Simulation summary

PET-OMat-S (machine-learned potential) gives Ca5 In1 (space group P-1, #2) a volume of the unit cell of 226.2 Å³ and a number of atoms in the cell of 6.
HSE03 predicts that C1 Ge4 Sn3 (space group P3m1, #156) has a volume of the unit cell (8 atoms) of 192.5 Å³ and a volume per atom of 24.06 Å³.
DFT (LDA) predicts that tetragonal silver thiogallate has a conventional cell volume (Z = 4) of 327.6 Å³.
PET-MAD-S 1.6 (machine-learned potential) gives Ag2 Al3 Cu1 W2 (space group P4mm, #99) a unit cell volume (Z = 1) of 121.0 Å³.